Computed values

* LaNiGe3 (I4mm, #107): r²SCAN shear modulus 52.1 GPa, Young's modulus 133 GPa, Poisson's ratio (μ) 0.28, mass density 7.34 g/cm³, bulk modulus (K) 98.8 GPa, A^U 0.04
* Pd5Pt3As16 (R-3, #148): r2SCAN+rVV10 shear modulus 81 GPa, Young's modulus 203 GPa
* Y5BiTe4 (I4/mmm): r2SCAN+rVV10 shear modulus 28.4 GPa, Young's modulus 74.7 GPa, Poisson's ratio (μ) 0.31, mass density 6.58 g/cm³, bulk modulus (K) 66.7 GPa, A^U 4.2
* V2Mn5Co2Al3 (I-4m2, #119): r²SCAN shear modulus 89 GPa, Young's modulus 198 GPa
* ScMg (P4/nmm, #129): r²SCAN shear modulus 32.2 GPa, Young's modulus 79.1 GPa, Poisson's ratio (μ) 0.23, mass density 2.42 g/cm³, bulk modulus (K) 48.2 GPa, A^U 2.2
* Ca7FePt24O48 (Cmmm, #65): r²SCAN shear modulus 73 GPa, Young's modulus 197 GPa
* BiInSe2 (R-3m): r2SCAN+rVV10 shear modulus 24 GPa, Young's modulus 60 GPa
* Gd3GaO6 (Cmc21): r²SCAN shear modulus 62 GPa, Young's modulus 163 GPa
* γ-brass Co2Zn11: r²SCAN shear modulus 55.2 GPa, Young's modulus 143 GPa, Poisson's ratio (μ) 0.29, mass density 8.06 g/cm³, bulk modulus (K) 114 GPa, A^U 0.43
* YAlF6 (Fm-3m, #225): r²SCAN shear modulus 43.9 GPa, Young's modulus 115 GPa, Poisson's ratio (μ) 0.31, mass density 3.04 g/cm³, bulk modulus (K) 100 GPa, A^U 4.8
* Y5Rh4Pd (P4/mmm, #123): r²SCAN shear modulus 32.7 GPa, Young's modulus 89.3 GPa, Poisson's ratio (μ) 0.37, mass density 7.90 g/cm³, bulk modulus (K) 112 GPa, A^U 0.07
* C10H8BrNO2 (P-1, #2): r2SCAN+rVV10 shear modulus 4.3 GPa, Young's modulus 11.6 GPa, Poisson's ratio (μ) 0.36, mass density 1.86 g/cm³, bulk modulus (K) 13.4 GPa, A^U 7.9
* Cr3CoN (Cmcm): r²SCAN shear modulus 77.6 GPa, Young's modulus 192 GPa, Poisson's ratio (μ) 0.24, mass density 6.89 g/cm³, bulk modulus (K) 122 GPa
* ZrTeO5 (P21/c): r²SCAN shear modulus 66 GPa, Young's modulus 167 GPa
* Ca2ZrSnN4 (P2/m, #10): r²SCAN shear modulus 112 GPa, Young's modulus 273 GPa, Poisson's ratio (μ) 0.22, mass density 5.43 g/cm³, bulk modulus (K) 162 GPa, A^U 0.10
* Fe5Co3 (Im-3m): r²SCAN shear modulus 122 GPa, Young's modulus 306 GPa
* CaSn4Te5 (I4/mmm, #139): r2SCAN+rVV10 shear modulus 28 GPa, Young's modulus 70 GPa
* CsLiCd3O4 (Cm, #8): r²SCAN shear modulus 28 GPa, Young's modulus 74 GPa
* ThMn3NiP12 (R-3): r²SCAN shear modulus 121 GPa, Young's modulus 287 GPa
* CdZn4Te4Se (Imm2, #44): r2SCAN+rVV10 shear modulus 22.9 GPa, Young's modulus 59.9 GPa, Poisson's ratio (μ) 0.31, mass density 5.69 g/cm³, bulk modulus (K) 52.6 GPa, A^U 0.78
* Ca2PdAs2 (C2/m, #12): r²SCAN shear modulus 32.0 GPa, Young's modulus 82.0 GPa, Poisson's ratio (μ) 0.28, mass density 5.00 g/cm³, bulk modulus (K) 59.0 GPa, A^U 0.66
* Ni4GaSi7 (P-43m, #215): GGA-PBEsol shear modulus 63 GPa, Young's modulus 166 GPa
* Y3InN (P6_3/mmc, #194): r²SCAN shear modulus 47.2 GPa, Young's modulus 116 GPa, Poisson's ratio (μ) 0.23, mass density 5.71 g/cm³, bulk modulus (K) 71.6 GPa, A^U 0.66
* Mg4Au5Bi (P4/mmm, #123): r²SCAN shear modulus 21.2 GPa, Young's modulus 58.9 GPa, Poisson's ratio (μ) 0.39, mass density 11.4 g/cm³, bulk modulus (K) 86.2 GPa, A^U 0.87